| Formula | Space group | Method | Remark | Result |
|---|---|---|---|---|
| Fe3 Ni2 Pd1 Pt1 | P-1, triclinic | PBEsol | another spin order may be lower | magnetic moment 10.17 μB/formula unit |
| CaTa<sub>2</sub>O<sub>6</sub> (calcium metatantalate) | R32, rhombohedral | r2SCAN | - | net magnetic moment 0.00 μB per formula unit |
| TmH<sub>2</sub> (thulium dihydride) | Fm-3m, cubic | r2SCAN | 4f moments left out | total spin moment 0.00 μB/formula unit |
| Cs1 Fe1 O2 | Cmce, orthorhombic | r2SCAN+U | - | magnetic moment 0.00 μB per formula unit |
| Bi8 Cs1 Nb16 Ta28 | Amm2, orthorhombic | r2SCAN | - | magnetic moment per formula unit 0.00 μB |
| Ca2 S4 Te1 Zn3 | I-4m2, tetragonal | HSE06 | - | magnetic moment 0.00 μB per formula unit |
| Hf1 N5 O1 Ta1 Th2 | Pc, monoclinic | r2SCAN | - | magnetic moment 0.00 μB/formula unit |
| B1 Eu1 Pd3 | Pm-3m, cubic | PBEsol+U | other calculations of this phase find no net moment | M<sub>tot</sub> per f.u. 7.06 Bohr magnetons |
| Hf3Zr2C2 | Cm | r2SCAN | - | total spin moment 0.00 μB/formula unit |
| Bi1 C1 Y3 | Cmmm, orthorhombic | r2SCAN | - | magnetic moment 0.00 μB per formula unit |
| Ga2 La1 Ni3 | P-62m, hexagonal | PBE | - | total magnetic moment 0.00 μB per formula unit |
| Cr1 H4 O6 Ta1 | P1, triclinic | r2SCAN | - | M<sub>tot</sub> per f.u. 0.00 Bohr magnetons |
| O6 Pb3 Ti1 | Cm, monoclinic | r2SCAN | - | net magnetic moment 0.00 μB per formula unit |
| Fe1 Ni4 Y1 | F-43m, cubic | LDA | another spin order may be lower | magnetic moment 4.43 μB per formula unit |
| CsOsF<sub>6</sub> (cesium hexafluoroosmate(V)) | R-3m, rhombohedral | LDA | other calculations of this phase find no net moment | net moment 3.00 μB/formula unit |
| Cr1 Cu1 Te2 | P-3m1, trigonal | rSCAN | other calculations of this phase find no net moment | net magnetic moment 3.10 μB per formula unit |
| Cu6 Si2 Y1 | P4/mmm, tetragonal | r2SCAN | - | net magnetic moment 0.00 μB per formula unit |
| Cl2 S9 Zr5 | C2/m, monoclinic | r2SCAN+rVV10 | - | magnetic moment 0.00 μB per formula unit |
| K2 P2 S6 | Immm, orthorhombic | r2SCAN+rVV10 | - | magnetic moment 0.00 μB/formula unit |
| kesterite Cu<sub>2</sub>BeSnS<sub>4</sub> | - | r2SCAN | - | magnetic moment 0.00 μB per formula unit |
| Co1 Fe2 Ni4 | Imm2, orthorhombic | HISS | another spin order may be lower | M<sub>tot</sub> per f.u. 11.09 Bohr magnetons |
| Sr2MnS3O9 | P-1 | r2SCAN | another spin order may be lower | total spin moment per formula unit 5.00 μB |
| B1 C1 Ce1 | C2/m, monoclinic | r2SCAN | - | total magnetic moment per formula unit 0.00 μB |
| Ag1 Ni1 Sr1 | P2<sub>1</sub>/m, monoclinic | r2SCAN | the magnetic order is undecided | total magnetic moment per formula unit 0.31 μB |